Calculated properties

Compound & Space group & Theory & Remark & Result \\
\hline
Ni2PdSnO5 & Pm & r²SCAN+U+rVV10 & - & unit-cell volume 784.8 Å³; number of formula units Z 8 \\
Bi₂Fr₉Sb & Immm & r2SCAN meta-GGA & - & volume of the conventional unit cell (Z = 2) 1306 Å³ \\
AlCuNi₂ & P2/m & EAM (force field) & doubtful: it relaxed to a cell whose proportions differ from the given one's by over 8% & unit cell volume 49.26 Å³; number of atoms in the cell 4; volume per atom 12.31 Å³ \\
MoW₃ & Cmmm & r2SCAN meta-GGA & - & unit cell volume (8 atoms) 126.8 Å³ \\
Zn₂Be₂MgS₅ & R3m & GGA-PBEsol & - & volume of the conventional unit cell (hexagonal axes) 533.3 Å³; number of formula units Z 3 \\
V₂CsS₂O & P4/mmm & MACE-MPA-0 (machine-learned potential) & - & cell volume V 125.3 Å³; number of formula units Z 1; volume per atom 20.89 Å³ \\
silver nickelate & C2/m & r2SCAN meta-GGA & - & unit cell volume (16 atoms) 181.9 Å³; volume per atom 11.37 Å³ \\
Nb2Ru & P-3m1 & HSE06 hybrid DFT & - & unit cell volume 96.69 Å³; number of formula units Z 2 \\
NiAs-type scandium monotelluride & P6₃/mmc & SCAN & - & unit cell volume 102.6 Å³; number of atoms in the cell 4; volume per atom 25.64 Å³ \\
TiMo2 & Fmmm & vdW-DF2 & - & unit cell volume (12 atoms) 202.1 Å³ \\
ZrSeS & Imma & PET-OMAD-S (machine-learned potential) & - & unit-cell volume (Z = 8) 567.8 Å³ \\
Ca8P5Cl & I-4 & r2SCAN meta-GGA & - & volume of the unit cell (Z = 2) 668.1 Å³ \\